Calculations on CaMgAgIn (F-43m) with r²SCAN yield a unscreened plasma energy of free electrons of 5.65 eV, a lowest plasmon of 10.87 eV, a plasmonic quality −ε1/ε2 at 633 nm of 0.82, a sunlight absorbed by an opaque piece of 29 %, a daylight through a 10 nm film of 32 % and a mean interband ε2 from 800 to 2500 nm of 36.
With r²SCAN, we obtain for BaNi2SbAs (I4mm, tetragonal) a formation energy of -0.65 eV per atom.
With HSE06, we obtain for perovskite SmCrO3 (remark: 4f moments left out) a sizes of the largest moments within atomic spheres (Cr) of 2.41 μB.
With r2SCAN+rVV10 shifted to the HSE06 gap, we obtain for YI2F (Immm, orthorhombic) a refractive index at long wavelengths of 1.95, an electronic permittivity of 3.82, a refractive index at 589 nm of 2.02, a birefringence at long wavelengths of 0.299, a birefringence at 589 nm of 0.357 and a Abbe number of 19.
With r²SCAN, we obtain for Mn5Ru6Ga (Cmmm) an electrons per atom (filled shells, Ga 4p) of 2.4 and a band centre from the Fermi level (filled shells, Ga 4p) of -3.63 eV.
With PBEsol, we obtain for pyrite-type SiN2 (under uniaxial strain of +2.4% in the [001] direction, other dimensions fixed) (remark: doubtful) a hole mass (harmonic mean over directions) of 0.696 m_e.
Calculations on Sr3Pt4Sb4 (Immm, orthorhombic) with r2SCAN+rVV10 yield a formation energy of -0.89 eV per atom.
With r²SCAN, we obtain for CrRh6Ir2 (C2/m, monoclinic) a states at the Fermi level of 1.08 per eV per atom.